RuFe₂Nb₉ in No. 12; DFT (PBEsol); unit cell volume: 380.0 Å³; number of atoms in the cell: 24; volume per atom: 15.83 Å³
1T-VSe2 in P-3m1; BEEF-vdW (remark: doubtful: it relaxed to a cell whose proportions differ from the given one's by over 8%); unit-cell volume: 65.26 Å³; number of atoms in the cell: 3; volume per atom: 21.75 Å³
ordered FeSi₀.₇₅Ge₀.₂₅ in No. 229; DFT (PBEsol); unit cell volume: 168.9 Å³; number of atoms in the cell: 16; volume per atom: 10.56 Å³
InRh₃Mg₂ in No. 65; r2SCAN+D3(BJ); unit cell volume (Z = 2): 180.7 Å³
Ag₂Sb₂O₇ in No. 12; HISS; unit-cell volume (22 atoms): 327.2 Å³
AlGa₂In₂P₅ in No. 44; PET-OMat-S (machine-learned potential); unit cell volume: 458.4 Å³; number of atoms in the cell: 20; volume per atom: 22.92 Å³
TiAl in P-6m2; rSCAN; unit-cell volume: 32.95 Å³; number of formula units Z: 1
Zn2TeSe in Cm; PET-OMAD-S (machine-learned potential); unit cell volume (16 atoms): 401.3 Å³
RbC₂O₂ in No. 12; r2SCAN meta-GGA; cell volume V (20 atoms): 327.4 Å³; volume per atom: 16.37 Å³
Al₂MgSi₂ in No. 164; DFT (PBEsol); volume of the conventional unit cell (5 atoms): 94.17 Å³
PbYPI₂ in No. 187; PET-OMAD-S+D3(BJ) (machine-learned potential); unit cell volume (Z = 1): 194.7 Å³
Y₉Sb₅O₅ in No. 85; r2SCAN+rVV10; volume of the conventional unit cell (38 atoms): 850.1 Å³; volume per atom: 22.37 Å³
Zn₂AuInNi₄ in No. 65; DFT (PBEsol); volume of the unit cell: 207.0 Å³; number of atoms in the cell: 16; volume per atom: 12.94 Å³
W in Im-3m; DFT (PBE); cell volume: 32.25 Å³; number of atoms in the cell: 2; volume per atom: 16.12 Å³
PdAg₂₄P₇Te₃₂ in No. 1; r2SCAN+rVV10; volume of the unit cell (64 atoms): 1834 Å³
PbSn2ZnTe4 in P4mm; SOGGA; cell volume (8 atoms): 233.5 Å³